Computed values

Ag2AlBSe4 (I-4), V(B) defect by DFT-HSE06 → (0/-) charge transition level above the VBM 0.59 eV, (0/-) charge transition level below the CBM 1.77 eV, (-/2-) charge transition level above the VBM 1.14 eV, (-/2-) charge transition level below the CBM 1.22 eV, (2-/3-) charge transition level above the VBM 1.35 eV, (2-/3-) charge transition level below the CBM 1.01 eV
La3SbO3 (C2/m), V(O) defect, lattice site 4i, frac. coords [0.31, 0, 0.59] by r2SCAN with HSE06 band edges → zero-phonon line for electron capture in charge state 0 0.65 eV, classical NMP barrier (e⁻ capture, initial charge state 0) 0.00 eV
La2MgO4 (I4/mmm), mobile electrons by HSE06 + spin-orbit coupling → absolute Seebeck coefficient S(T = 300 K) at doping level N = 1e+18 cm⁻³ -405 μV/K, absolute Seebeck coefficient S(T = 300 K) at doping level N = 1e+19 cm⁻³ -214 μV/K, absolute Seebeck coefficient S(T = 300 K) at doping level N = 1e+20 cm⁻³ -69 μV/K
V4GaGeN2 (P-6m2) by DFT-r2SCAN → L* 75, a* (CIELAB colour) -1, CIE 1976 b* coordinate 1, metric chroma C*_ab 1
Ho3GaO6 (Cmc21) by DFT-r2SCAN → maximum polar-mode LO frequency ω_LO 692 1/cm
CaPu2B10O19 (C2) by r2SCAN+U → atomic volume 10.1 Å³ per atom
RbSi2O4(OH) (Pna2_1) by DFT-r2SCAN → mean Bader charge on rubidium atoms 0.90 e, mean Bader charge on hydrogen atoms 0.66 e, mean Bader charge on silicon atoms 3.34 e, mean Bader charge on oxygen atoms -1.65 e
SrSnSi3O9 (P-6c2) by DFT-r2SCAN → formation energy relative to the convex hull 0.0 meV per atom, cohesive energy E_c 6.06 eV per atom, density 3.85 g/cm3, formation enthalpy with spin-orbit coupling -2.871 eV per atom